Computed values

C<sub>10</sub>H<sub>5</sub>ClO<sub>3</sub> [P-1]
functional: r2SCAN+rVV10 shifted to the HSE06 gap
threshold energy for direct absorption of 1 per micrometer: 4.08 eV
computed optical absorption onset relative to E<sub>g</sub>: 0.23 eV
threshold energy for direct absorption of 10 per micrometer: 4.48 eV
direct optical absorption coefficient α at λ = 589 nm: 0.00 per μm
ideal solar cell efficiency η (thickness L = 0.5 μm, direct absorption): 0.0 %

Ir2 La5 Pt1 [Cmcm]
functional: r²SCAN
ΔH<sub>f</sub>: -0.76 eV/atom

Cr1 Mg3 N4 [Pmn2<sub>1</sub>]
functional: Boltzmann equation in r2SCAN
r2SCAN BTE coherent share of κ<sub>lat</sub> at 300 K: 1.31 %
κ<sub>L</sub> anisotropy (max/min) at 300 K from the r²SCAN phonon BTE: 1.27
lattice thermal conductivity along the least conductive direction at 300 K (BTE, r2SCAN): 23.26 W/mK
r2SCAN Boltzmann-equation mean phonon linewidth relative to frequency at 300 K: 0.80 %
Tr(κ<sub>L</sub>)/3 (r2SCAN, T = 300 K): 27.3 W/mK

Cd2 Cs5 Tl11(011) surface [Amm2], outermost layer Cs, subsurface Tl
functional: r²SCAN
electron work function: 1.43 eV

Si4 Ti2 Y1 [Immm]
functional: r²SCAN
absorption cross section per unit volume of a small sphere in water from 400 to 700 nm: 15 μm²/μm³
absorption cross section per unit volume of a small sphere in water from 700 to 1350 nm: 4.8 μm²/μm³

Cu2AlBSe4 [I-4]
functional: r²SCAN
electron mass m* in the basal (ab) plane: 0.20 m0
electron effective mass along c: 0.18 m0

Mg3N2 [Ia-3], S on N's site, site 8a at 0 0 0, in the growth that favours it most
functional: r2SCAN with HSE06 band edges
remark: further charges may be stable
midgap formation energy: 0.16 eV

Ti10Al3Sb3 [P-62m]
functional: r²SCAN
interband imaginary permittivity ε″ at 0.5 eV: 44
interband imaginary permittivity ε″ at 0.75 eV: 39
interband imaginary permittivity ε″ at 1 eV: 37
interband imaginary permittivity ε″ at 1.25 eV: 35
interband imaginary permittivity ε″ at 1.5 eV: 29
interband imaginary permittivity ε″ at 2 eV: 20

YMn6In6 [Imm2]
functional: r²SCAN
net magnetic moment μ: 0.00 μB per atom

trirutile ZnTa<sub>2</sub>O<sub>6</sub>, 300 K
functional: r²SCAN
phonon frequency at which cumulative κ<sub>lat</sub> reaches 50% of the total: 68 cm-1
phonon frequency at which cumulative κ<sub>lat</sub> reaches 90% of the total: 272 cm-1

F1 Ga1 O2 Sn1 [P4mm]
functional: r2SCAN + SOC
VB spin splitting: 0.00 meV
linear spin-splitting coefficient for holes: 0.05 eV Å
conduction band spin-splitting energy: 0.00 meV

Mo2 Nb1 Se2 Te4 [P3m1]
functional: rev-vdW-DF2
ΔH<sub>f</sub>: -0.45 eV/atom